First-principles data

formula, space group, method, remark, bulk-to-shear modulus ratio, longitudinal wave speed c_L [km/s], transverse sound velocity [km/s], v_m [km/s], Debye characteristic temperature [K], minimum lattice contribution to the thermal conductivity [W/m-K]
Mg3Zn8Al, R3m, r²SCAN, "metallic, and in good metals electrons carry most of the heat", 3.13, 4.46, 2.11, 2.38, 282, 0.77
VO(AsO4), P21/c, r²SCAN, -, 1.09, 5.04, 3.24, 3.55, 460, 1.2
Ni3GeS4, C2, r²SCAN, -, 2.23, 5.38, 2.85, 3.18, 368, 0.93
VO2Te, C2/m, r2SCAN+U+rVV10, "metallic, and in good metals electrons carry most of the heat", 2.29, 4.18, 2.20, 2.46, 290, 0.75
Pt2IrHf, P4/mmm, r²SCAN, "metallic, and in good metals electrons carry most of the heat", 2.00, 4.72, 2.59, 2.88, 342, 0.88
PdTeS, C2/m, r²SCAN, "metallic, and in good metals electrons carry most of the heat", 2.03, 3.51, 1.91, 2.13, 225, 0.51
ordered AuIn0.5Ga0.5Te2, I-4, r2SCAN+rVV10, -, 3.07, 3.27, 1.56, 1.75, 166, 0.36
In3RhMgY, Pmma, r²SCAN, "metallic, and in good metals electrons carry most of the heat", 2.06, 4.31, 2.34, 2.61, 279, 0.64
delta-Y2S3, P21/m, r²SCAN, -, 2.11, 5.52, 2.97, 3.32, 343, 0.77
Cr4Zn2CN, P-3m1, r²SCAN, "metallic, and in good metals electrons carry most of the heat", 1.32, 6.46, 3.97, 4.38, 577, 1.6
Au2V3Ti3, R32, r²SCAN, "metallic, and in good metals electrons carry most of the heat", 1.70, 5.32, 3.06, 3.39, 405, 1.0
CuTi2ZrN, P4/mmm, r²SCAN, "metallic, and in good metals electrons carry most of the heat", 1.95, 6.87, 3.79, 4.23, 514, 1.3
Mn3Cr3W2O16, P1, r2SCAN+U, -, 1.82, 6.13, 3.46, 3.84, 512, 1.4
AgSc3, Immm, r²SCAN, "metallic, and in good metals electrons carry most of the heat", 1.75, 5.07, 2.89, 3.21, 340, 0.76
MgZn2-type Tc2Ho, -, r²SCAN, "metallic, and in good metals electrons carry most of the heat", 21.3, 4.16, 0.87, 1.00, 113, 0.48
In8PdLa2, P4/mmm, r²SCAN, "metallic, and in good metals electrons carry most of the heat", 1.92, 3.68, 2.04, 2.27, 229, 0.50
WMo3Fe8, P3m1, r²SCAN, "metallic, and in good metals electrons carry most of the heat", 1.87, 6.02, 3.37, 3.75, 475, 1.3
Mg2In9Sn, P4/mmm, r²SCAN, "metallic, and in good metals electrons carry most of the heat", 5.57, 2.90, 1.10, 1.25, 127, 0.33
MoW2Ti3B4, Amm2, r²SCAN, "metallic, and in good metals electrons carry most of the heat", 1.31, 7.50, 4.62, 5.09, 676, 1.8
Ir2LaSi, Cmcm, r²SCAN, "metallic, and in good metals electrons carry most of the heat", 2.48, 4.66, 2.38, 2.67, 298, 0.74
Ni3TaMg2Sb3, Cc, r²SCAN, -, 1.56, 5.13, 3.02, 3.35, 380, 0.90
ZnPdLa, Pnma, r²SCAN, "metallic, and in good metals electrons carry most of the heat", 5.44, 3.48, 1.34, 1.52, 162, 0.44
Hf8C5, R-3m, r²SCAN, "metallic, and in good metals electrons carry most of the heat", 1.55, 5.15, 3.03, 3.36, 403, 1.0
NbPd2Pt5, I4/mmm, r²SCAN, "metallic, and in good metals electrons carry most of the heat", 3.15, 4.42, 2.09, 2.35, 281, 0.77
NiWP8, P-31c, r²SCAN, "metallic, and in good metals electrons carry most of the heat", 1.32, 7.46, 4.58, 5.06, 614, 1.5
Zr5InPb3, P63/mcm, r²SCAN, "metallic, and in good metals electrons carry most of the heat", 1.70, 4.39, 2.52, 2.80, 293, 0.65
CuHf, P4/nmm, r²SCAN, "metallic, and in good metals electrons carry most of the heat", 2.33, 4.21, 2.20, 2.46, 287, 0.73
Ga3YLa, Cmcm, r²SCAN, "metallic, and in good metals electrons carry most of the heat", 1.33, 4.90, 3.01, 3.32, 343, 0.73
Nb2TeSe8, I422, r2SCAN+rVV10, "metallic, and in good metals electrons carry most of the heat", 3.27, 2.72, 1.27, 1.43, 143, 0.33
In2Mg2LaBa, P-3m1, r²SCAN, "metallic, and in good metals electrons carry most of the heat", 1.36, 3.79, 2.31, 2.55, 239, 0.46
Os2Mg4LiH13, P6_3/mmc, r²SCAN, -, 1.44, 5.29, 3.18, 3.52, 508, 1.5
Sc2CuZn, P4/mmm, r²SCAN, "metallic, and in good metals electrons carry most of the heat", 1.85, 5.46, 3.06, 3.41, 389, 0.95